MoV$_{2}$O$_{8}$ in Cmm2, paired Mo-on-V and V-on-Mo antisites, charge: 0
functional: r²SCAN+rVV10
remark: Another defect let the crystal relax to a form that is 2 meV per atom lower, so the crystal is unstable at 0 K, and these numbers are for the undistorted form
energy required to interchange two atoms on nearby lattice sites: -0.25 eV